Calculated properties

At the r2SCAN0 level, Ba2HgS5 (Pnma) shows a calculated lowest direct bandgap of 3.60 eV.